Computed values

DFT-PBE predicts that PbGe2Te3 (P-3m1) has a unit cell volume (Z = 1) of 178.7 Å³.
PET-OMat-S (machine-learned potential) predicts that ZrTi3 (Cmcm) has a unit-cell volume of 302.2 Å³ and a number of formula units Z of 4.
GFN1-xTB (tight binding) predicts that Ti5C2N3 (C2/m) has a cell volume of 189.4 Å³ and a number of atoms in the cell of 20.
DFT-PBEsol gives Ga8P3As5 (P2) a unit cell volume of 346.3 Å³ and a number of formula units Z of 1.